DFT results

When orthorhombic TiPt3Al2 intermetallic (Pmmm) is calculated with DFT-r2SCAN, the cell volume is 177.7 Å³, the number of atoms in the cell is 12 and the volume per atom is 14.81 Å³.